First-principles data

gadolinium bismuth oxide GdBiO$_3$ (Cm); LC-ωPBE (remark: other calculations of this phase find no net moment); magnetic moment: 7.0 μB per formula unit
L10 PtNi; LDA (VWN); net magnetic moment per f.u.: 1.01 μB
CaB$_2$TeO$_6$ (Cc); r2SCAN; magnetic moment per formula unit: 0.00 μB
titanium chromium arsenide TiCrAs (P$\bar{6}$2m); PBEsol; net moment per formula unit: 0.00 μB
Si$_2$O$_3$F$_2$ (P6mm); r2SCAN; total spin moment: 0.00 μB/formula unit
Fe5RhSi2 (P-4m2); r2SCAN; total magnetic moment per formula unit: 11.81 μB
Sc5Ru4Pb (R-3m); r2SCAN; magnetic moment: 0.00 μB per formula unit
scandium nickel rhodium boride Sc$_2$Ni$_2$Rh$_4$B (I4/mmm); r2SCAN; total spin moment: 1.82 μB per formula unit
AlCd$_2$SbSe$_2$ (R3m); r2SCAN+rVV10; net magnetic moment per f.u.: 0.00 μB
calcium lanthanum nickel oxide CaLaNiO$_4$ (Cmcm); PBE+U (remark: another spin order may be lower); total magnetic moment: 1.00 μB per formula unit
monoclinic LuAuTe2 (C2/m, No. 12); r2SCAN+rVV10; total magnetic moment: 0.00 μB per formula unit
Cs2Be2(SO4)3 (P1); r2SCAN; net magnetic moment per f.u.: 0.00 μB
Tb3As2S (Immm); r2SCAN+rVV10 (remark: 4f moments left out); net moment per formula unit: 0.00 μB
yttrium platinum antimonide Y$_2$PtSb$_2$ (R3m); r2SCAN; magnetic moment per formula unit: 0.00 μB
manganese indium oxide Mn$_5$InO$_7$ (P6$_3$/mmc); PBE+U; magnetic moment: 0.00 μB/formula unit
potassium sodium niobium oxide KNa$_2$NbO$_4$ (I$\bar{4}$2m); r2SCAN; net magnetisation: 0.00 μB per formula unit